{"compound": "Ca₂TaVO₆", "space_group": "#2", "method": "r2SCAN+U and HSE06", "highest polar longitudinal optical phonon frequency [cm⁻¹]": 779}
{"compound": "KMn₂O(HPO₄)(PO₄)", "space_group": "#11", "method": "r2SCAN+U and HSE06", "highest polar longitudinal optical phonon frequency [cm⁻¹]": 3594}
{"compound": "potassium triselenide (K₂Se₃)", "space_group": "#36", "method": "r2SCAN and r2SCAN+rVV10", "highest polar longitudinal optical phonon frequency [cm⁻¹]": 252}
{"compound": "C₂₀H₁₀CoN₁₂", "space_group": "#2", "method": "r2SCAN+rVV10 and HSE06", "highest polar longitudinal optical phonon frequency [cm⁻¹]": 3209}
{"compound": "stannous sulfate (SnSO₄)", "space_group": "#2", "method": "r2SCAN and r2SCAN+rVV10", "highest polar longitudinal optical phonon frequency [cm⁻¹]": 1252}
{"compound": "NaLiNi(PO₄)F", "space_group": "#14", "method": "r2SCAN+U and HSE06", "highest polar longitudinal optical phonon frequency [cm⁻¹]": 1167}
{"compound": "BaCa₂SbAs", "space_group": "#99", "method": "r2SCAN and r2SCAN+rVV10", "highest polar longitudinal optical phonon frequency [cm⁻¹]": 286}
{"compound": "AgZnAlF₆", "space_group": "#163", "method": "r²SCAN", "highest polar longitudinal optical phonon frequency [cm⁻¹]": 657}
{"compound": "UH12C8O6", "space_group": "P-1", "method": "r2SCAN and r2SCAN+rVV10", "highest polar longitudinal optical phonon frequency [cm⁻¹]": 3095}
{"compound": "rubidium germanium iodide (RbGeI₃)", "space_group": "#19", "method": "r2SCAN and r2SCAN+rVV10", "highest polar longitudinal optical phonon frequency [cm⁻¹]": 172}
{"compound": "tetragonal double perovskite Sr₂GaSbO₆", "method": "r²SCAN", "highest polar longitudinal optical phonon frequency [cm⁻¹]": 754}
{"compound": "TaSbF₁₀", "space_group": "#2", "method": "r2SCAN and r2SCAN+rVV10", "highest polar longitudinal optical phonon frequency [cm⁻¹]": 773}
{"compound": "AgInTe2", "space_group": "Pna21", "method": "r2SCAN and r2SCAN+rVV10", "highest polar longitudinal optical phonon frequency [cm⁻¹]": 182}
{"compound": "AgAsSe3F6", "space_group": "C2/m", "method": "r2SCAN and r2SCAN+rVV10", "highest polar longitudinal optical phonon frequency [cm⁻¹]": 716}
{"compound": "MgTeO₄", "space_group": "#13", "method": "r²SCAN", "highest polar longitudinal optical phonon frequency [cm⁻¹]": 852}
{"compound": "ScAlSe₃", "space_group": "#40", "method": "r2SCAN and r2SCAN+rVV10", "highest polar longitudinal optical phonon frequency [cm⁻¹]": 434}